Calculated properties

We ran r²SCAN+rVV10 on In2MoO6 in P321 and found that its conventional cell volume is 326.4 Å³ and its number of formula units Z is 3.
We ran r²SCAN+rVV10 on CsV2HSe2 in P4/mmm and found that its conventional cell volume (Z = 1) is 124.7 Å³.
When Cd in Fm-3m is calculated with r2SCAN, the conventional cell volume (4 atoms) is 87.53 Å³.
We ran r²SCAN+rVV10 on CuFeO(OH)2F in P21 and found that its conventional cell volume (Z = 2) is 138.2 Å³ and its volume per atom is 8.640 Å³.
When Ge2Se3S in P4_2/nmc is calculated with r²SCAN+rVV10, the conventional cell volume (24 atoms) is 604.6 Å³ and the volume per atom is 25.19 Å³.
When HfTiO4 in I4_1/amd is calculated with SevenNet-l3i5+D3(BJ) (machine-learned potential), the conventional cell volume (24 atoms) is 290.7 Å³.
We ran r2SCAN on HfAg2In in F-43m and found that its conventional cell volume (Z = 4) is 307.8 Å³.
When RbCdSbBr5Cl in P1 is calculated with PET-OMat-S+D3(BJ) (machine-learned potential), the conventional cell volume is 316.2 Å³ and the number of formula units Z is 1.
We ran PET-OMat-S (machine-learned potential) on TaW6Al in R-3m and found that its conventional cell volume (hexagonal axes) is 389.5 Å³, its number of atoms in the cell is 24 and its volume per atom is 16.23 Å³.
When FeVO3 in R32 is calculated with r²SCAN+U, the conventional cell volume (hexagonal axes, Z = 6) is 305.4 Å³.
We ran PBEsol on Mo5Ge3 in P6_3/mcm and found that its conventional cell volume is 239.8 Å³ and its number of formula units Z is 2.
When MgO in F-43m is calculated with LDA, the conventional cell volume (Z = 4) is 92.60 Å³ and the volume per atom is 11.57 Å³.
We ran r²SCAN-L on RbAu2PTe4 in I222 and found that its conventional cell volume is 569.6 Å³ and its number of atoms in the cell is 16.
We ran PBEsol on WHf3O8 in C222 and found that its conventional cell volume is 322.4 Å³, its number of atoms in the cell is 24 and its volume per atom is 13.43 Å³.
When LaCuSTe in P2_1/c is calculated with r2SCAN, the conventional cell volume is 379.5 Å³, the number of formula units Z is 4 and the volume per atom is 23.72 Å³.
We ran r2SCAN on Ca2AlRhO6 in C2/m and found that its conventional cell volume (Z = 2) is 213.8 Å³.
When AuCuZn4 in C2/m is calculated with r2SCAN, the conventional cell volume (12 atoms) is 168.3 Å³.
When zinc blende BP is calculated with PET-OMat-S (machine-learned potential), the conventional cell volume (Z = 4) is 93.90 Å³.
We ran r2SCAN on SrCu4Al8 in I4/mmm and found that its conventional cell volume is 403.3 Å³ and its number of formula units Z is 2.
When I2BrF in C2/m is calculated with rVV10, the conventional cell volume is 521.9 Å³ and the number of formula units Z is 4.
When Sc2Pt2Ni2ZnIn in P-4m2 is calculated with r²SCAN+rVV10, the conventional cell volume is 123.3 Å³ and the number of atoms in the cell is 8.
When La2Pt2Mg in C2/m is calculated with PET-MAD-S 1.6 (machine-learned potential), the conventional cell volume (10 atoms) is 238.9 Å³.
When ThMoO4(TeO3) in P3m1 is calculated with r²SCAN+D4, the conventional cell volume is 181.2 Å³ and the number of formula units Z is 1.
When V in Im-3m is calculated with PET-OMat-S (machine-learned potential), the conventional cell volume is 26.87 Å³ and the number of atoms in the cell is 2.
When BaRuFeS6 in P-6m2 is calculated with HSE06, the conventional cell volume (Z = 1) is 200.8 Å³.
When AgZn5 in I4/mcm is calculated with HSE06, the conventional cell volume is 406.5 Å³ and the number of atoms in the cell is 24.
When Cs2CrF6 in I4/mmm is calculated with r2SCAN, the conventional cell volume (Z = 2) is 360.0 Å³.
When ThRh2Si2 in I4/mmm is calculated with r2SCAN, the conventional cell volume is 170.8 Å³ and the number of formula units Z is 2.
When rutile NiF2 in P42/mnm is calculated with B3LYP, the conventional cell volume (Z = 2) is 68.88 Å³.
When KNaBaCu4O8 in Pmmn is calculated with r2SCAN, the conventional cell volume is 464.4 Å³ and the number of formula units Z is 2.
When MoAg in R-3m is calculated with EAM (force field), the conventional cell volume (hexagonal axes) is 104.4 Å³ and the number of atoms in the cell is 6.
When Ba2YCu4O8 (Y124) is calculated with r²SCAN+D3, the conventional cell volume (Z = 2) is 397.8 Å³.